Simulation summary

Q: What does r²SCAN+rVV10 give for Lu2CdS4 thiospinel?
A: The conventional cell volume (56 atoms) is 1337 Å³.

Q: What does PBEsol give for PbGeSTe (#25)?
A: The conventional cell volume is 106.3 Å³ and the number of formula units Z is 1.